| Crystal | Symmetry | Theory | Net magnetic moment [μB per formula unit] |
|---|---|---|---|
| rhombohedral Co<sub>3</sub>AlO<sub>6</sub> | R3, #146 | r2SCAN | 0.00 |
| cubic HfPb | Fm-3m, #225 | r2SCAN+rVV10 | 0.00 |
| LaSi | Cmcm | r2SCAN | 0.00 |
| cubic Sr<sub>16</sub>PdTi<sub>15</sub>O<sub>48</sub> | Fm-3m, #225 | HSE06 | 0.00 |
| Ag3SbTe3 | Pnma | r2SCAN+rVV10 | 0.00 |
| rhombohedral Li<sub>2</sub>MnSe<sub>2</sub> | R-3m, #166 | r2SCAN+rVV10 | 0.00 |
| orthorhombic Tl<sub>2</sub>Mg<sub>3</sub>Se<sub>4</sub> | Ibam, #72 | r2SCAN+rVV10 | 0.00 |
| trigonal Co<sub>2</sub>CuTe | P-3m1, #164 | r2SCAN | 0.00 |